Simulation summary

Compound & Space group & Case & Method & Thermoelectric power of the undoped compound at 600 K, with relaxation time inversely proportional to the density of states [μV/K] \\
\hline
orthorhombic barium zinc antimonide Ba$_2$ZnSb$_2$ & Ibam & temperature: 600, bands: hse06 & Boltzmann transport with scattering in proportion to the density of states (r²SCAN's bands fitted to HSE06's, with spin-orbit coupling) & 256 \\